W2Se3S (P-6m2) by r2SCAN+rVV10 => mean linear thermal expansion (1000 K) 7.9 ppm/K, mean linear thermal expansion (1300 K) 7.9 ppm/K
V3B2 (P4/mbm) by r²SCAN => mean linear thermal expansion (100 K) 1.3 ppm/K, mean linear thermal expansion (200 K) 3.8 ppm/K, mean linear thermal expansion (300 K) 5.3 ppm/K, mean linear thermal expansion (400 K) 6.1 ppm/K, mean linear thermal expansion (500 K) 6.6 ppm/K, mean linear thermal expansion (700 K) 7.0 ppm/K
GaAu (Pnma) by r²SCAN => mean linear thermal expansion (100 K) 15.5 ppm/K, mean linear thermal expansion (200 K) 18.0 ppm/K, mean linear thermal expansion (300 K) 18.5 ppm/K, mean linear thermal expansion (400 K) 18.8 ppm/K
YIr3B2 (P6/mmm) by r²SCAN => mean linear thermal expansion (100 K) 5.5 ppm/K, mean linear thermal expansion (200 K) 7.7 ppm/K, mean linear thermal expansion (300 K) 8.8 ppm/K, mean linear thermal expansion (400 K) 9.3 ppm/K, mean linear thermal expansion (500 K) 9.5 ppm/K, mean linear thermal expansion (700 K) 9.8 ppm/K
Mn6HfGe6 (P6/mmm) by r²SCAN => mean linear thermal expansion (100 K) 7.2 ppm/K, mean linear thermal expansion (200 K) 11.1 ppm/K, mean linear thermal expansion (300 K) 12.2 ppm/K, mean linear thermal expansion (400 K) 12.7 ppm/K, mean linear thermal expansion (500 K) 13.0 ppm/K, mean linear thermal expansion (700 K) 13.4 ppm/K
rutile IrO2 by r²SCAN => mean linear thermal expansion (1000 K) 5.5 ppm/K, mean linear thermal expansion (1300 K) 5.7 ppm/K
Al4La (I4/mmm) by r²SCAN => mean linear thermal expansion (100 K) 8.9 ppm/K, mean linear thermal expansion (200 K) 12.8 ppm/K, mean linear thermal expansion (300 K) 14.1 ppm/K, mean linear thermal expansion (400 K) 14.7 ppm/K, mean linear thermal expansion (500 K) 14.9 ppm/K, mean linear thermal expansion (700 K) 15.2 ppm/K
CaIrO3 (Cmcm) by r²SCAN => mean linear thermal expansion (1000 K) 9.8 ppm/K, mean linear thermal expansion (1300 K) 9.9 ppm/K
CuBaTe2O7 (Ama2) by r²SCAN => mean linear thermal expansion (100 K) 5.6 ppm/K, mean linear thermal expansion (200 K) 8.5 ppm/K, mean linear thermal expansion (300 K) 9.9 ppm/K, mean linear thermal expansion (400 K) 10.6 ppm/K, mean linear thermal expansion (500 K) 11.0 ppm/K, mean linear thermal expansion (700 K) 11.4 ppm/K
B-type Dy2O3 by r²SCAN => mean linear thermal expansion (100 K) 3.5 ppm/K, mean linear thermal expansion (200 K) 6.5 ppm/K, mean linear thermal expansion (300 K) 7.8 ppm/K, mean linear thermal expansion (400 K) 8.5 ppm/K, mean linear thermal expansion (500 K) 8.8 ppm/K, mean linear thermal expansion (700 K) 9.2 ppm/K; vs expt.: Dy2O3 (Ia-3): linear thermal expansion coefficient = 8.3 10⁻⁶/K (300 to 1113 K)
Al2ZnO4 spinel (Fd-3m) by r²SCAN => mean linear thermal expansion (1000 K) 8.4 ppm/K, mean linear thermal expansion (1300 K) 8.5 ppm/K
Mo2SeS3 (P3m1) by r2SCAN+rVV10 => mean linear thermal expansion (1000 K) 8.3 ppm/K, mean linear thermal expansion (1300 K) 8.3 ppm/K
bixbyite-type Fe2O3 by r2SCAN+U => mean linear thermal expansion (100 K) 2.2 ppm/K, mean linear thermal expansion (200 K) 5.6 ppm/K, mean linear thermal expansion (300 K) 7.4 ppm/K, mean linear thermal expansion (400 K) 8.2 ppm/K, mean linear thermal expansion (500 K) 8.7 ppm/K, mean linear thermal expansion (700 K) 9.1 ppm/K; vs expt.: Fe2O3 (R-3c): linear thermal expansion coefficient = 12 10⁻⁶/K
Al18Ti2Mg3 (Fd-3m) by r²SCAN => mean linear thermal expansion (100 K) 7.8 ppm/K, mean linear thermal expansion (200 K) 13.1 ppm/K, mean linear thermal expansion (300 K) 14.8 ppm/K, mean linear thermal expansion (400 K) 15.5 ppm/K, mean linear thermal expansion (500 K) 15.8 ppm/K, mean linear thermal expansion (700 K) 16.2 ppm/K
MgNb2O6 (Pbcn) by r²SCAN => mean linear thermal expansion (100 K) 1.9 ppm/K, mean linear thermal expansion (200 K) 4.8 ppm/K, mean linear thermal expansion (300 K) 6.3 ppm/K, mean linear thermal expansion (400 K) 7.1 ppm/K, mean linear thermal expansion (500 K) 7.6 ppm/K, mean linear thermal expansion (700 K) 8.0 ppm/K
NiCaGe2 (Cmcm) by r²SCAN => mean linear thermal expansion (100 K) 9.1 ppm/K, mean linear thermal expansion (200 K) 13.0 ppm/K, mean linear thermal expansion (300 K) 14.0 ppm/K, mean linear thermal expansion (400 K) 14.4 ppm/K, mean linear thermal expansion (500 K) 14.7 ppm/K, mean linear thermal expansion (700 K) 14.9 ppm/K